Formula	Symmetry	Method	Computed energy band gap [eV]
YRhZn$_{4}$	F$\bar{4}$3m	DFT (PBEsol)	0.37
SrLaTcN$_{4}$	P2$_{1}$/m	HSE06 hybrid DFT	2.85
Ca2RhGa	P21/m	r2SCAN meta-GGA	0.00
Li4Ba2InBi3	P-4m2	HSE06 hybrid DFT	0.00